With PET-MAD-S 1.6 (machine-learned potential), we obtain for L12 Rh₃Zr a unit cell volume of 60.72 Å³ and a number of formula units Z of 1.